SrTiO3 (Ima2) by r²SCAN => unit cell volume (Z = 4) 239.0 Å³
ZrTiNb4 (P2/m) by r²SCAN => conventional cell volume 112.1 Å³, number of formula units Z 1
L12 Fe3Ge by RPBE => conventional cell volume 50.15 Å³, number of formula units Z 1
MoPd3 (P63/mmc) by r²SCAN+SOC => unit cell volume (8 atoms) 118.9 Å³
Al2Sn2O5 (P2_1) by r²SCAN+rVV10 => conventional cell volume (36 atoms) 465.5 Å³
AgLiTa2O6 (Cmmm) by PET-OMat-S+D3(BJ) (machine-learned potential) => unit cell volume (Z = 2) 237.7 Å³, volume per atom 11.88 Å³
RbTaN2 (Pna2_1) by r²SCAN => unit cell volume 316.3 Å³, number of atoms in the cell 16
Th3Ge2 (P4/mbm) by r²SCAN => unit cell volume 266.2 Å³, number of formula units Z 2